Calculated properties

r2SCAN+rVV10 predicts that the hexagonal Zr (10-11)/Fe2P-type Pd2Si (11-21) interface, lattice match 2 has an interfacial work of separation of 3.91 J/m^2, a shortest interatomic distance across the interface of 2.72 Å and a contact potential difference V_CPD of -1.08 eV.
r2SCAN+rVV10 gives the orthorhombic In4Se3 (010)/tetragonal AlGaAs2 (001) [zincblende (100)] interface an interfacial work of separation of 0.370 J/m^2, a shortest interatomic distance across the interface of 2.69 Å and an interface dipole (ID) of -0.366 eV.
r2SCAN+rVV10 gives the hexagonal WSe2 (0001)/cubic GaN (111)A interface an interfacial work of separation of 0.583 J/m^2, a shortest interatomic distance across the interface of 2.81 Å and an interface dipole (ID) of 0.117 eV.
r2SCAN+rVV10 predicts that Fm-3m Al(100) on P4/nmm LaCuOSe(102) (remark: this method failed a lab check: work of separation) has an interfacial work of separation of 1.22 J/m^2.
r2SCAN+rVV10 predicts that the cubic TaN (100)/orthorhombic MgB7 (010) interface (remark: this method failed a lab check: work of separation) has an interfacial work of separation of 1.90 J/m^2.
r2SCAN+rVV10 gives P4/mmm MnIr(112) on Pa-3 PdSb2(110) an interfacial work of separation of 3.50 J/m^2, a shortest interatomic distance across the interface of 2.64 Å and a contact potential difference V_CPD of -0.20 eV.
r2SCAN+rVV10 predicts that F-43m LiZnP(110) on Pcca BiGaO3(001) has an interfacial work of separation of 1.04 J/m^2, a shortest interatomic distance across the interface of 1.85 Å and an interface dipole (ID) of -0.293 eV.
r2SCAN+rVV10 gives Ni (111) on a TiO2 (001) (anatase structure) substrate (remark: this method failed a lab check: a work of adhesion's change between two substrates) an interfacial work of separation of 1.53 J/m^2, a min(W_sep, 2γ_metal) of 1.53 J/m^2 and a contact angle of 112 deg. Experiment gives Ni on TiO2 a work of adhesion of 1.76 J/m² (liquid metal, sessile drop).
r2SCAN+rVV10 predicts that the bct In (101)/TiSi2 (111) (Fddd) interface, lattice match 2 has an interfacial work of separation of 1.20 J/m^2, a shortest interatomic distance across the interface of 2.69 Å and a contact potential difference V_CPD of -0.612 eV.
r2SCAN+rVV10 gives the tetragonal Hg2GeSe4 (001)/rhombohedral BaTiO3 (11-20) interface an interfacial work of separation of 0.47 J/m^2, a shortest interatomic distance across the interface of 2.28 Å and an interface dipole (ID) of 0.25 eV.
r2SCAN+rVV10 gives the β-BaB2O4 (11-20)/rhombohedral InSe (0001) interface an interfacial work of separation of 0.28 J/m^2, a shortest interatomic distance across the interface of 2.99 Å and an interface dipole (ID) of -0.36 eV.
r2SCAN+rVV10 gives the rhombohedral BaTiO3 (11-20)/cubic BaSnO3 (110) interface an interfacial work of separation of 3.03 J/m^2, a shortest interatomic distance across the interface of 2.04 Å and an interface dipole (ID) of -0.45 eV.